Simulation summary

Q: What does Boltzmann equation in r2SCAN give for tetragonal La2Sc2Ga2O (lanthanum scandium gallium oxide) (I4/mmm) (remark: without scattering by electrons; metallic, and in good metals electrons carry most of the heat; the lattice part leaves out scattering by electrons, so may be too high)?
A: The anisotropy factor κ_lat(max)/κ_lat(min) at T = 300 K from the BTE with the r2SCAN meta-GGA is 2.34, the minimum principal component of κph(300 K) from the BTE at the r²SCAN level is 3.64 W/m·K and the average lattice thermal conductivity at 300 K (r2SCAN) is 6.89 W/m·K.

Q: What does Boltzmann equation in r2SCAN+rVV10 give for CrAsS3 (P-1) (remark: without scattering by spins)?
A: The anisotropy factor κ_lat(max)/κ_lat(min) at T = 300 K from the BTE with the r2SCAN meta-GGA is 5.58, the κ_lat along the lowest-conductivity axis (T = 300 K, r2SCAN+rVV10) is 1.38 W/m·K and the κl,avg (300 K, phonon BTE, r2SCAN) is 5.38 W/m·K.

Q: What does Boltzmann equation in r2SCAN give for cubic ZnS?
A: The anisotropy factor κ_lat(max)/κ_lat(min) at T = 300 K from the BTE with the r2SCAN meta-GGA is 1.00, the minimum principal component of κph(300 K) from the BTE at the r²SCAN level is 36.06 W/m·K, the mean relative phonon linewidth at 300 K (r2SCAN) is 1.8 % and the κl,avg (300 K, phonon BTE, r2SCAN) is 36.06 W/m·K.
When ZnS (F-43m) is measured, the thermal conductivity is 26 W/(m K) (zincblende, 300 K).